Computed values

tetragonal BLaRh [P4/nmm]; r2SCAN meta-GGA; unit cell volume: 121.2 Å³; number of atoms in the cell: 6
Sr2ZrTiO6 [I4/m]; DFT (PBEsol); unit cell volume (20 atoms): 253.6 Å³
hexagonal Mo3S8Ta [P-6m2]; GFN1-xTB (tight binding) (remark: doubtful: it relaxed to a cell whose proportions differ from the given one's by over 8%); unit cell volume: 211.8 Å³; number of formula units Z: 1
orthorhombic BC2O [Pmm2]; revPBE (remark: doubtful: it relaxed to a cell whose proportions differ from the given one's by over 8%); conventional cell volume (Z = 1): 44.17 Å³